Simulation summary

Ge (100) with a DyCl$_3$ (001) overlayer / r2SCAN+rVV10 / work of separation 0.349 J/m² / shortest distance across 2.51 Å / interface dipole 0.400 eV
Al-Pt compound AlPt (P4/mmm) / r2SCAN / lowest optical phonon at the zone centre (negative if imaginary) 221.9 cm⁻¹